| Compound | Space group | Method | Remark | Result |
|---|---|---|---|---|
| pyrochlore Gd2Ge2O7 | - | PBE+U | - | volume of the unit cell (88 atoms) 1038 Å³ |
| ramsdellite-type TiO2 | - | GGA-PBEsol | - | unit-cell volume (12 atoms) 135.4 Å³ |
| AlGaBaLiNaO2N2 | P2/m, monoclinic | r2SCAN meta-GGA | - | unit cell volume (Z = 2) 230.6 Å³; volume per atom 12.81 Å³ |
| PtPdSr2As2 | Pc, monoclinic | SOGGA | - | unit cell volume 269.9 Å³; number of atoms in the cell 12 |
| TiZn2GeO6 | R3, rhombohedral | rigid-ion Morse (force field) | - | volume of the unit cell (hexagonal axes) 293.3 Å³; number of formula units Z 3 |
| NbPbCaLiO6 | F-43m, cubic | MACE-MPA-0 (machine-learned potential) | - | cell volume (40 atoms) 564.7 Å³ |
| ZnIn5 | Pmma, orthorhombic | MACE-MPA-0 (machine-learned potential) | - | cell volume 307.6 Å³; number of atoms in the cell 12 |
| Zn | R-3m, rhombohedral | PET-MAD-S 1.6 (machine-learned potential) | doubtful: it relaxed to a cell whose proportions differ from the given one's by over 8% | volume of the conventional unit cell (hexagonal axes, 3 atoms) 43.26 Å³; volume per atom 14.42 Å³ |
| IrAgTe4 | P2/m, monoclinic | r²SCAN+rVV10 | - | volume of the unit cell (Z = 1) 158.9 Å³; volume per atom 26.49 Å³ |
| AgCu3Lu4 | Im-3m, cubic | r2SCAN meta-GGA | - | cell volume 317.9 Å³; number of atoms in the cell 16 |
| GeP2S6 | R3, rhombohedral | r²SCAN+rVV10 | - | cell volume (hexagonal axes, Z = 3) 573.5 Å³; volume per atom 21.24 Å³ |
| high-temperature clinoenstatite (MgSiO3) | - | PBE+D3(BJ) | - | unit cell volume 432.9 Å³; number of formula units Z 8 |
| BiMg2Ba2SbH2 | P21/m, monoclinic | rSCAN | - | volume of the unit cell 419.9 Å³; number of formula units Z 2; volume per atom 26.24 Å³ |
| CuPdAsS | P4/nmm, tetragonal | MACE-MPA-0 (machine-learned potential) | - | volume of the unit cell (8 atoms) 171.0 Å³ |
| SC16 GaAs | - | PBEsol+D3(BJ) | - | cell volume (Z = 8) 325.3 Å³ |
| Ge7Si | P3m1 | PET-OMat-S (machine-learned potential) | - | unit cell volume 187.3 Å³; number of formula units Z 1 |
| Sn2Si2CGe3 | Amm2, orthorhombic | DFT-LDA | - | unit cell volume 327.4 Å³; number of atoms in the cell 16; volume per atom 20.46 Å³ |
| InRu3V2 | P4/mmm, tetragonal | r²SCAN+rVV10 | - | unit cell volume (6 atoms) 85.87 Å³ |
| Sb6STe8 | C2/m | PBE+D3(BJ) | - | cell volume 916.6 Å³; number of formula units Z 2; volume per atom 30.55 Å³ |
| InS | R-3m | r2SCAN meta-GGA | - | cell volume V (hexagonal axes, 12 atoms) 285.2 Å³ |
| P4O9 | Cc, monoclinic | r²SCAN+D4 | - | unit cell volume 697.3 Å³; number of atoms in the cell 52 |
| YGa3N4 | Pm-3m | PET-OMAD-S (machine-learned potential) | - | unit cell volume 88.37 Å³; number of formula units Z 1 |
| InTlCaBr2Cl2 | Cm, monoclinic | r²SCAN+rVV10+SOC | - | unit cell volume (14 atoms) 432.8 Å³; volume per atom 30.92 Å³ |
| Ga9Fe3Y2 | Cmcm, orthorhombic | r2SCAN meta-GGA | - | unit cell volume 906.6 Å³; number of formula units Z 4 |
| NbTaTiC3 | P-3m1, trigonal | r²SCAN+rVV10 | - | volume of the conventional unit cell 129.6 Å³; number of atoms in the cell 12 |
| LiC2N3 | Cmcm, orthorhombic | HSE06+D3 | - | volume of the unit cell 270.3 Å³; number of atoms in the cell 24 |
| VAg3O4 | P-43n, cubic | r²SCAN+U | - | unit cell volume (16 atoms) 227.4 Å³; volume per atom 14.21 Å³ |
| Rh2Hf2La | I4/mmm, tetragonal | r2SCAN meta-GGA | - | cell volume (Z = 2) 222.9 Å³ |
| InFeMg3N4 | Pc, monoclinic | r2SCAN meta-GGA | - | cell volume 927.4 Å³; number of atoms in the cell 72 |
| CsCl-type TlF | Pm-3m | GGA-PBE | - | volume of the conventional unit cell (2 atoms) 40.32 Å³ |
| Ba2NiSe3O9 | P-1 | PBE+U | - | unit cell volume 514.5 Å³; number of formula units Z 2 |
| Ca8SrP | P-3m1, trigonal | r2SCAN meta-GGA | - | cell volume V 424.1 Å³; number of formula units Z 1 |